Computed values

Calculations on Rb3Pm(BO3)2 [#164] with r2SCAN shifted to the HSE06 gap (remark: 4f levels left out) yield an absorption threshold for vertical transitions at α = 1 μm⁻¹ of 5.50 eV, a computed energy difference ΔE (absorption onset minus band gap) of 1.13 eV, an absorption threshold for vertical transitions at α = 10 μm⁻¹ of 6.70 eV, an α_direct at λ = 589 nm of 0.00 per μm and a maximum theoretical PV efficiency for a 0.5-micrometer-thick absorber (direct absorption only) of 0.0 %. With DFT-r2SCAN, we obtain for the calcium yttrium palladium boride CaYPd8B2 [#191] a shear modulus of 55.2 GPa, a Young's modulus E of 147 GPa, a Poisson's ratio (μ) of 0.33, a density ρ of 8.73 g/cm³, an inverse volume compressibility of 146 GPa and an elastic anisotropy (universal index) of 0.48.